First-principles data

Compound  Symmetry  Theory  σ_SH (r2SCAN, spin ∥ spin current) [ħ/e S/cm]  σ_SH (r2SCAN) [ħ/e S/cm]
MgHf3N  Cmcm  r²SCAN, intrinsic part, bands filled at 300 K  130  -204